| Compound | Symmetry | Theory | Result |
|---|---|---|---|
| Hf5 Rh4 Ta1 | P4/mmm | DFT-r2SCAN | volume of the unit cell (10 atoms) 177.2 Å³; volume per atom 17.72 Å³ |
| AlB2-type titanium diboride | - | DFT-PBE | volume of the unit cell 25.69 Å³; number of formula units Z 1 |
| LaRhAs | P-6m2 | DFT-r2SCAN | volume of the unit cell (9 atoms) 198.3 Å³ |
| trigonal potassium hexafluorogermanate | - | DFT-r2SCAN | volume of the unit cell 125.8 Å³; number of atoms in the cell 9; volume per atom 13.98 Å³ |
| Bi1 P1 Sc2 | P6$_3$/mmc | PET-OMat-S (machine-learned potential) | volume of the unit cell (8 atoms) 180.4 Å³ |
| Fe3 In2 Ni3 Pt8 | Fmm2 | DFT-r2SCAN | volume of the unit cell (Z = 4) 927.3 Å³ |
| Au1 F6 Nb1 | Fm$\bar{3}$m | DFT-HSE06 | volume of the unit cell 697.2 Å³; number of atoms in the cell 32; volume per atom 21.79 Å³ |
| ScCoNi2C | P4/mmm | DFT-r2SCAN | volume of the unit cell (Z = 1) 56.70 Å³; volume per atom 11.34 Å³ |
| Pd2AuZn3 | P4/mmm | DFT (LDA) | volume of the unit cell 83.43 Å³; number of atoms in the cell 6 |
| Cu2 Ni1 Th1 | R$\bar{3}$m | DFT-r2SCAN | volume of the unit cell (hexagonal axes) 571.3 Å³; number of formula units Z 9 |
| Ge1 N4 Y2 Zn1 | I$\bar{4}$2m | vdW-DF | volume of the unit cell (16 atoms) 252.5 Å³ |
| Cu1 P2 Zr6 | P$\bar{6}$2m | TM | volume of the unit cell (Z = 1) 167.2 Å³ |
| Al1 In1 O3 | Pm$\bar{3}$m | DFT-PBE | volume of the unit cell 51.42 Å³; number of atoms in the cell 5 |
| rock-salt CaSe | Fm-3m | DFT-r2SCAN | volume of the unit cell (8 atoms) 209.0 Å³; volume per atom 26.13 Å³ |
| Co1 Ge6 Ni1 Ru1 | P3m1 | DFT-PBE | volume of the unit cell (9 atoms) 145.3 Å³; volume per atom 16.14 Å³ |
| Al5 As1 In1 Sb5 | Cm | DFT-r2SCAN | volume of the unit cell (24 atoms) 700.4 Å³ |
| Ge2ON2 | Cmc21 | DFT-PBE | volume of the unit cell 285.8 Å³; number of formula units Z 4; volume per atom 14.29 Å³ |
| Ni2 Si2 Zr1 | Fmmm | DFT-PBEsol | volume of the unit cell 268.2 Å³; number of atoms in the cell 20 |
| Ba1 Mn2 P2 | I4/mmm | PET-OMat-S (machine-learned potential) | volume of the unit cell 186.1 Å³; number of formula units Z 2 |
| O10 Sr4 Ti3 | I4/mmm | r²SCANh | volume of the unit cell (Z = 2) 425.7 Å³; volume per atom 12.52 Å³ |
| Br3 Cl1 Cs1 In1 Rb2 | Pm | DFT-PBEsol | volume of the unit cell (8 atoms) 313.4 Å³ |
| Ta3Sb | Pm-3n | DFT-r2SCAN | volume of the unit cell (8 atoms) 146.7 Å³; volume per atom 18.34 Å³ |
| Al3 Sc2 Zn3 | Pmmm | DFT-r2SCAN | volume of the unit cell 133.4 Å³; number of atoms in the cell 8; volume per atom 16.67 Å³ |
| Li5 N2 Na1 | P6/mmm | DFT-r2SCAN | volume of the unit cell 96.96 Å³; number of atoms in the cell 8; volume per atom 12.12 Å³ |